## Li3AgPu2Se6 in C2/m
r2SCAN results
V/N: 23 Å³/atom

## NiIr3Ge4 in Pm
r2SCAN results
Ni 3d partial density of states at the Fermi level per eV per Ni atom: 0.28
Ir 5d partial density of states at the Fermi level per eV per Ir atom: 0.37
Ge 4s partial density of states at the Fermi level per eV per Ge atom: 0.032
Ge 4p partial density of states at the Fermi level per eV per Ge atom: 0.20

## TaAs2 in C2/m
r2SCAN results
reflectance at 450 nm: 48 %
reflectance at 550 nm: 48 %
reflectance at 633 nm: 46 %
reflectance at 650 nm: 46 %

## GdBN2 in R-3c
r2SCAN results
V/N: 11 Å³/atom

## α-PbO2-type germania in Pbcn, +3.6% [001]/[010] shear strain
r2SCAN results
minimum optical phonon frequency ω_min at the Γ point (imaginary modes negative): 189.5 cm^-1

## SrPtGa3 in I4mm
r2SCAN results
principal component of the electric field gradient at the strontium site: 4.18 ×10²¹ V/m²
ηQ(Sr): 0.00
absolute value of eQV_zz/h at the strontium nucleus: 30.8 MHz
frequency of the uppermost Sr NQR line: 5.13 MHz

## Cc Cu2GeS3(010) on Fd-3m C(110)
r²SCAN+rVV10 with HSE06 band edges results
valence band lineup (film measured from the substrate): 0.729 eV
conduction band lineup (film measured from the substrate): -3.35 eV

## Fe6SnSi in P4/mmm, AFM stacking of FM (100) layers
r2SCAN results
remark: doubtful
V/N: 13 Å³/atom